Simulation summary

Within r²SCAN+rVV10, Pt(111) on top of corundum-type Al2O3(01−12) (remark: this method failed a lab check: a work of adhesion's change between two substrates) is found to have a contact angle of 104 degrees.